Crystal  Space group  System  Functional  Result
Fe₂Co₃Sb  P3̄m1  double counting: fixed, bands: pbesol, kelvin: 600  PBEsol+DMFT at 600 K with a fixed double counting  magnetic ions' share of the states at the poorer edge of the gap by DMFT, taken as 0 if there is no gap or a wide band sets it 0.00 %; mean lasting moment of the Fe atoms by DMFT 2.62 μB
cubic perovskite SrCrO3  Pm-3m  -  PBEsol+DMFT at 600 K  magnetic ions' share of the states at the poorer edge of the gap by DMFT, taken as 0 if there is no gap or a wide band sets it 0.00 %
Cr₂B  I4/mcm  double counting: fixed, bands: r2scan, kelvin: 600  r2SCAN+DMFT at 600 K with a fixed double counting  magnetic ions' share of the states at the poorer edge of the gap by DMFT, taken as 0 if there is no gap or a wide band sets it 0.00 %
Fe4CoSiB2  I4/mcm  double counting: fixed, bands: r2scan, kelvin: 600  r2SCAN+DMFT at 600 K with a fixed double counting  magnetic ions' share of the states at the poorer edge of the gap by DMFT, taken as 0 if there is no gap or a wide band sets it 0.00 %
Zr6MnRu3Al2O2  R-3m  double counting: fixed, bands: pbesol, kelvin: 600  PBEsol+DMFT at 600 K with a fixed double counting  magnetic ions' share of the states at the poorer edge of the gap by DMFT, taken as 0 if there is no gap or a wide band sets it 0.00 %
Ta₂Mn₃Cu  P6₃/mmc  -  PBEsol+DMFT at 600 K with a fixed double counting  magnetic ions' share of the states at the poorer edge of the gap by DMFT, taken as 0 if there is no gap or a wide band sets it 0.00 %
Mn₃FeAl₁₁  P1  double counting: fixed, bands: r2scan, kelvin: 600  r2SCAN+DMFT at 600 K with a fixed double counting  magnetic ions' share of the states at the poorer edge of the gap by DMFT, taken as 0 if there is no gap or a wide band sets it 0.00 %
Tl₃PbNi₄O₁₄  R3̄m  double counting: following, bands: r2scan, kelvin: 600  r2SCAN+DMFT at 600 K  magnetic ions' share of the states at the poorer edge of the gap by DMFT, taken as 0 if there is no gap or a wide band sets it 0.00 %
Fe₆Ni₂N  P4/mmm  double counting: fixed, bands: r2scan, kelvin: 600  r2SCAN+DMFT at 600 K with a fixed double counting  magnetic ions' share of the states at the poorer edge of the gap by DMFT, taken as 0 if there is no gap or a wide band sets it 0.00 %; mean lasting moment of the Fe atoms by DMFT 1.82 μB
β-MnB₄O₇  -  double counting: following, bands: pbesol, kelvin: 600  PBEsol+DMFT at 600 K  magnetic ions' share of the states at the poorer edge of the gap by DMFT, taken as 0 if there is no gap or a wide band sets it 75 %
Co11Pt4Ge  I4/mmm  double counting: fixed, bands: r2scan, kelvin: 600  r2SCAN+DMFT at 600 K with a fixed double counting  magnetic ions' share of the states at the poorer edge of the gap by DMFT, taken as 0 if there is no gap or a wide band sets it 0.00 %
tetragonal tungsten bronze Ba₃Nb₅O₁₅  -  -  r2SCAN+DMFT at 600 K  magnetic ions' share of the states at the poorer edge of the gap by DMFT, taken as 0 if there is no gap or a wide band sets it 0.00 %